DFT results

Formula, Space group, System, Functional, Calculated bandgap energy [eV]
SrCuInS3, Cmcm, -, DFT-HSE06, 1.61
HfZrTi₂Cu₄Si₈, I4mm, +1.5% shear strain between [110] and [001], DFT-PBEsol, 0.00
Rb₂KPdF₆, I4/m, -, DFT (LDA), 0.00
MoPAs, Cmc21, -1.5% biaxial strain in the (001) plane, DFT-HSE06, 0.00